Simulation summary

r²SCAN gives In on InAlP2(001) an interfacial energy σ of 0.405 J/m^2.